First-principles data

Crystal; Space group; Functional; Result
Ba3MgO; Pm-3m; mBEEF; unit cell volume (Z = 1) 177.6 Å³
RbBa3Bi4O12; R32; DFT (r2SCAN); unit cell volume (hexagonal axes, 60 atoms) 973.8 Å³
NaPd4Sb2; R-3m; SevenNet-0 (machine-learned potential); unit cell volume (hexagonal axes, 21 atoms) 425.4 Å³
O5SSrZn; C2/c; PET-OMat-S (machine-learned potential); "unit cell volume 368.2 Å³; number of formula units Z 4"
CoSbZn; F-43m; DFT-PBEsol; "unit cell volume 196.6 Å³; number of atoms in the cell 12; volume per atom 16.38 Å³"
Al2CuPt2; P3m1; PET-OMat-S (machine-learned potential); unit cell volume (5 atoms) 80.00 Å³
AlCoCuTi; P4mm; SevenNet-0 (machine-learned potential); unit cell volume (4 atoms) 52.51 Å³
tetradymite-type Sb2SeTe2; R-3m; rev-vdW-DF2; "unit cell volume (hexagonal axes) 462.3 Å³; number of atoms in the cell 15"
AgInSSe; I2_12_12_1; hybrid DFT (HSE06); unit cell volume (16 atoms) 423.2 Å³
Li4NH (lithium nitride hydride); I4_1/a; WC; "unit cell volume 235.7 Å³; number of formula units Z 4; volume per atom 9.819 Å³"
Co5Pd3; R3m; PET-OMat-S (machine-learned potential); "unit cell volume (hexagonal axes) 306.0 Å³; number of atoms in the cell 24"
As2Ga5InP4; P1; PET-OMat-S (machine-learned potential); "unit cell volume 272.0 Å³; number of formula units Z 1"
AgBS2; I-42d; DFT (r2SCAN); unit cell volume (16 atoms) 258.2 Å³
Ge3LaPd; I4mm; DFT (r2SCAN); "unit cell volume 203.0 Å³; number of formula units Z 2"
ordered Sr0.5Ca0.5Cl2; Cmmm; DFT (LDA); "unit cell volume 346.0 Å³; number of atoms in the cell 12"
Hg2Al2Te5; C2; r²SCAN+rVV10; "unit cell volume 585.5 Å³; number of formula units Z 2"
AlCo2Fe; Fm-3m; MACE-MPA-0 (machine-learned potential); "unit cell volume 187.2 Å³; number of atoms in the cell 16"
YBiTe3; R-3; r²SCAN+rVV10; "unit cell volume (hexagonal axes) 1093 Å³; number of formula units Z 6"
ordered CdTe0.75S0.25; P-43m; SCAN+rVV10; "unit cell volume 255.0 Å³; number of atoms in the cell 8"
HfSi4W; F222; MS2; "unit cell volume 348.7 Å³; number of atoms in the cell 24; volume per atom 14.53 Å³"
Au5Ag; P4/mmm; MACE-MPA-0 (machine-learned potential); "unit cell volume 108.3 Å³; number of formula units Z 1"
MgZnTe2; Pmc21; DFT-PBE; unit cell volume (8 atoms) 256.0 Å³
AlNbO6Pb2; Pmm2; MS2; unit cell volume (Z = 1) 123.0 Å³
Hf3NP; Cmcm; DFT (r2SCAN); unit cell volume (Z = 4) 307.0 Å³